1. IrLi4O5 [P-1, #2]: DFT (r2SCAN) net magnetic moment μ 0.00 μ_B/atom
2. ZrTeSe [C2/m, #12]: r²SCAN+rVV10 Fermi-level DOS projected onto Zr 4d orbitals (per eV per Zr atom) 0.085, Fermi-level DOS projected onto Te 5s orbitals (per eV per Te atom) 0.001, Fermi-level DOS projected onto Te 5p orbitals (per eV per Te atom) 0.016, Fermi-level DOS projected onto Se 4p orbitals (per eV per Se atom) 0.013
3. C20H20Cl14Hg3N4 [P-1]: r²SCAN+rVV10 N–H nearest-neighbor distance 1.03 Å, H–C nearest-neighbor distance 1.08 Å, nearest-neighbour spacing d(C–C) 1.37 Å, C–Cl nearest-neighbor distance 1.71 Å, H–Cl nearest-neighbor distance 1.98 Å, Hg–Cl nearest-neighbor distance 2.33 Å
4. RhLi4H4 [I4/m, #87]: DFT (r2SCAN) ⟨q_Bader⟩(Li) 0.86 e, ⟨q_Bader⟩(Rh) -0.98 e, ⟨q_Bader⟩(H) -0.62 e
5. cubic BaMoO3(111) deposited on trigonal Sb2Te(0001): r²SCAN+rVV10 W_sep 1.32 J/m2, d_min (film–substrate) 2.57 Å, ΔΦ (BaMoO3 relative to Sb2Te) -0.42 eV
6. Ba4AsH5 [C2/m, #12]: r²SCAN+rVV10 energy offset between the first and second valence bands 0.33 eV
7. silicon-nitrogen-oxygen glass (40 at.% Si, 40 at.% N and 20 at.% O), tellurium-for-silicon substitution, mean over sites: hybrid DFT (HSE06) (remark: this method failed its lab check in oxides; a learned potential made the glass) (0/-) charge transition level above the VBM 3.11 eV, (0/-) charge transition level below the CBM 1.58 eV
8. SrGa2Al2O7 [C2/c, #15], random mixed crystal: hybrid DFT (HSE06) calculated band gap in the presence of spin-orbit coupling 4.90 eV, calculated Eg bowing factor 0.22 eV
9. Ca2TiVO6 [P21/c]: r²SCAN+U Curie temperature 25 K, TMF 37 K, TCW 37 K, bandwidth of the spin-wave dispersion 49 meV, spin-wave stiffness 59 meV Å², exchange stiffness constant 0.22 pJ/m
10. MgBiO3(001) slab [P2_1/c, #14], O termination above O and 2 Bi, from the bulk band edges: DFT (r2SCAN) surface electron affinity χ 3.17 eV
11. Pt2La3Si3 [Cmcm, #63]: DFT (r2SCAN) shear elastic modulus 43.5 GPa, modulus of elasticity 112 GPa, Poisson's ratio (μ) 0.29, mass density 7.92 g/cc, bulk modulus B 88.2 GPa, AU 0.07
12. Ga7S10 [R32, #155]: DFT (r2SCAN) lattice vibrational free energy at 50 K 42 meV atom⁻¹, lattice vibrational free energy at 100 K 39 meV atom⁻¹, lattice vibrational free energy at 200 K 24 meV atom⁻¹, lattice vibrational free energy at 298 K -1 meV atom⁻¹, lattice vibrational free energy at 600 K -118 meV atom⁻¹, lattice vibrational free energy at 1000 K -331 meV atom⁻¹